cubic LaTiO3 (space group Pm-3m) / r2SCAN / energy above the convex hull: 42 meV atom⁻¹ / cohesive energy (E<sub>coh</sub>): 6.91 eV/atom / density of states at the Fermi energy: 0.41 per eV per atom / Sommerfeld parameter γ from the bare DOS at E<sub>F</sub>: 4.85 mJ/(mol K²) / calculated density: 6.41 g/cm3
Ti<sub>2</sub>MnCu (space group Fm-3m) / r2SCAN / energy above the convex hull: 73 meV atom⁻¹ / cohesive energy (E<sub>coh</sub>): 4.19 eV/atom / density of states at the Fermi energy: 0.88 per eV per atom / Sommerfeld parameter γ from the bare DOS at E<sub>F</sub>: 8.28 mJ/(mol K²) / calculated density: 6.57 g/cm3
La<sub>2</sub>Ir<sub>4</sub>Ge<sub>3</sub>As (space group P-4m2) / r2SCAN / energy above the convex hull: 0.0 meV atom⁻¹ / cohesive energy (E<sub>coh</sub>): 5.98 eV/atom / density of states at the Fermi energy: 0.36 per eV per atom / Sommerfeld parameter γ from the bare DOS at E<sub>F</sub>: 8.4 mJ/(mol K²) / calculated density: 11.88 g/cm3 / formation enthalpy with spin-orbit coupling: -0.876 eV/atom
Mg<sub>3</sub>Ni<sub>2</sub>Sn<sub>3</sub> (space group Cmcm) / r2SCAN / energy above the convex hull: 81 meV atom⁻¹ / cohesive energy (E<sub>coh</sub>): 3.20 eV/atom / density of states at the Fermi energy: 0.41 per eV per atom / Sommerfeld parameter γ from the bare DOS at E<sub>F</sub>: 7.76 mJ/(mol K²) / calculated density: 5.80 g/cm3 / formation enthalpy with spin-orbit coupling: -0.173 eV/atom